Simulation summary

NiFe3La2 (R-3m) by DFT (r2SCAN) → unit cell volume (hexagonal axes) 320.2 Å³, number of formula units Z 3